Calculated properties

r²SCAN gives the Ti-Ta-Fe compound TiTa3Fe4 [P4/mmm, #123] a formation energy per atom of -0.1 eV/atom.